Computed values

4H-Ag | PBEsol | unit-cell volume 66.67 Å³ | number of atoms in the cell 4 | volume per atom 16.67 Å³
Zr2MoAu intermetallic (Fm-3m) | PBEsol | unit-cell volume (Z = 4) 296.5 Å³
Co3Pd intermetallic (P-3m1) | EAM (force field) | unit-cell volume 195.9 Å³ | number of atoms in the cell 16 | volume per atom 12.24 Å³
H3O9P3Sc2 (P63/m) | r2SCAN | unit-cell volume 468.8 Å³ | number of atoms in the cell 34